{"compound": "Ba5AlRh2O11", "space_group": "Pnma", "method": "DFT-r2SCAN", "magnetisation μ_0M [T]": 0.12}
{"compound": "SrCa2MnCl8", "space_group": "P2/m", "method": "r2SCAN+U+rVV10", "magnetisation μ_0M [T]": 0.18}
{"compound": "CoNi2Pt8", "space_group": "C2/m", "method": "DFT-r2SCAN", "magnetisation μ_0M [T]": 0.50, "degree of spin polarisation at the Fermi energy [%]": -32}
{"compound": "UB4O8", "space_group": "C2/c", "method": "r2SCAN+U", "magnetisation μ_0M [T]": 0.21}
{"compound": "Cs2LaPuS4", "space_group": "P2/m", "method": "r2SCAN+rVV10", "magnetisation μ_0M [T]": 0.23}
{"compound": "Ni9Ga2S2", "space_group": "I-4m2", "method": "DFT-r2SCAN", "magnetisation μ_0M [T]": 0.048, "degree of spin polarisation at the Fermi energy [%]": -15}
{"compound": "MnAu4Bi", "space_group": "P4/mmm", "method": "DFT-r2SCAN", "magnetisation μ_0M [T]": 0.44, "degree of spin polarisation at the Fermi energy [%]": -7}
{"compound": "YFe3Co2", "space_group": "P6/mmm", "method": "DFT-r2SCAN", "magnetisation μ_0M [T]": 1.45, "degree of spin polarisation at the Fermi energy [%]": -54}
{"compound": "Ba2Cu3O4Br2", "space_group": "I4/mmm", "method": "r2SCAN+U", "magnetisation μ_0M [T]": 0.051}
{"compound": "K4Ce3HfS8", "space_group": "R-3m", "method": "r2SCAN+rVV10", "magnetisation μ_0M [T]": 0.034, "degree of spin polarisation at the Fermi energy [%]": 19}
{"compound": "CuCr4Se8", "space_group": "F-43m", "method": "DFT-r2SCAN", "magnetisation μ_0M [T]": 0.44, "degree of spin polarisation at the Fermi energy [%]": 33}
{"compound": "CaVF4", "space_group": "C2/c", "method": "r2SCAN+U", "magnetisation μ_0M [T]": 0.46}
{"compound": "RbCoVCl6", "space_group": "C2", "method": "r2SCAN+U+rVV10", "magnetisation μ_0M [T]": 0.047}
{"compound": "Hf2FeCu", "space_group": "Fm-3m", "method": "DFT-r2SCAN", "magnetisation μ_0M [T]": 0.061, "degree of spin polarisation at the Fermi energy [%]": -3}
{"compound": "Eu3UO6", "space_group": "R-3", "method": "DFT-r2SCAN", "magnetisation μ_0M [T]": 1.39, "degree of spin polarisation at the Fermi energy [%]": 100}
{"compound": "FeV(PO4)2", "space_group": "P1", "method": "r2SCAN+U", "magnetisation μ_0M [T]": 0.082}
{"compound": "Co2Pt3", "space_group": "I4/mmm", "method": "DFT-r2SCAN", "magnetisation μ_0M [T]": 0.89, "degree of spin polarisation at the Fermi energy [%]": -53}
{"compound": "LiPu4F10", "space_group": "P-1", "method": "r2SCAN+U", "magnetisation μ_0M [T]": 1.13, "degree of spin polarisation at the Fermi energy [%]": 100}
{"compound": "NbFe6Al6", "space_group": "Immm", "method": "DFT-r2SCAN", "magnetisation μ_0M [T]": 0.81, "degree of spin polarisation at the Fermi energy [%]": 11}
{"compound": "La2Co4Ge3As", "space_group": "P4mm", "method": "DFT-r2SCAN", "magnetisation μ_0M [T]": 0.24, "degree of spin polarisation at the Fermi energy [%]": 5}
{"compound": "Th2Fe17", "space_group": "R-3m", "method": "DFT-r2SCAN", "magnetisation μ_0M [T]": 1.84, "degree of spin polarisation at the Fermi energy [%]": -45, "experiment": "saturation moment per atom 1.57 μB (Th2Zn17 type, 0 K)"}
{"compound": "V3Mn8Al", "space_group": "P3m1", "method": "DFT-r2SCAN", "magnetisation μ_0M [T]": 0.20, "degree of spin polarisation at the Fermi energy [%]": -38}
{"compound": "LiGd2Ru", "space_group": "Fm-3m", "method": "DFT-r2SCAN", "magnetisation μ_0M [T]": 2.00, "degree of spin polarisation at the Fermi energy [%]": 50}
{"compound": "RaNb2F11", "space_group": "Ibam", "method": "DFT-r2SCAN", "magnetisation μ_0M [T]": 0.047, "degree of spin polarisation at the Fermi energy [%]": 100}
{"compound": "FrCe(SO4)2", "space_group": "P-3", "method": "r2SCAN+U", "magnetisation μ_0M [T]": 0.050}
{"compound": "Am4Se7S", "space_group": "P1", "method": "DFT-r2SCAN", "magnetisation μ_0M [T]": 1.00, "degree of spin polarisation at the Fermi energy [%]": 90}
{"compound": "Rb2PuCl6", "space_group": "P6_3mc", "method": "r2SCAN+rVV10", "magnetisation μ_0M [T]": 0.17}
{"compound": "YVFe10Co", "space_group": "Imm2", "method": "DFT-r2SCAN", "magnetisation μ_0M [T]": 1.64, "degree of spin polarisation at the Fermi energy [%]": -35}
{"compound": "LiBaLaIrO6", "space_group": "F-43m", "method": "DFT-r2SCAN", "magnetisation μ_0M [T]": 0.00}
{"compound": "LiNpTiS4", "space_group": "Imma", "method": "DFT-r2SCAN", "magnetisation μ_0M [T]": 0.30, "degree of spin polarisation at the Fermi energy [%]": 100}
{"compound": "Ba3ZrNb2O9", "space_group": "P-3m1", "method": "DFT-r2SCAN", "magnetisation μ_0M [T]": 0.026, "degree of spin polarisation at the Fermi energy [%]": 4}
{"compound": "AlPaVO6", "space_group": "P312", "method": "DFT-r2SCAN", "magnetisation μ_0M [T]": 0.12}